DFT results

DFT (PBE) gives Hg2Ti5O12 (space group No. 81) a formation energy per atom of -2.41 eV/atom. DFT (r2SCAN) gives Y4AsP2 (space group No. 139) a formation energy per atom of -1.53 eV/atom. DFT (r2SCAN) gives WC-type MoN a formation energy per atom of -0.39 eV/atom. In experiments on MoN (phase not stated), the formation enthalpy is -0.363 eV/atom. DFT (PBE) gives BaSbF5 (space group No. 129) a formation energy per atom of -3.01 eV/atom. DFT (r2SCAN) predicts that LaY2Si (space group No. 166) has a formation energy per atom of -0.21 eV/atom. PET-OMat-S (machine-learned potential) predicts that Li3Cu (space group No. 221) has a formation energy per atom of 0.01 eV/atom. DFT (PBE) predicts that GdLu3S6 (space group No. 11) has a formation energy per atom of -2.04 eV/atom. DFT (r2SCAN) gives monoclinic NaOH (space group P21/m) a formation energy per atom of -1.43 eV/atom. Experimentally, NaOH (Cmcm) has a formation enthalpy of -425.8 kJ/mol, or -1.471 eV/atom (298 K). SCAN gives AlYO3 (space group No. 156) a formation energy per atom of -3.36 eV/atom. When AlYO3 (perovskite, Pnma) is measured, the formation enthalpy is -1813.4 kJ/mol (298 K). r2SCAN+rVV10 gives KBaTa2S6 (space group No. 187) a formation energy per atom of -1.56 eV/atom. DFT-LDA gives RbAuPo (space group No. 194) a formation energy per atom of -0.51 eV/atom. DFT-LDA gives Ti2NbCN2 (space group No. 107) (remark: doubtful: it includes the strain energy of another functional's geometry) a formation energy per atom of -1.59 eV/atom.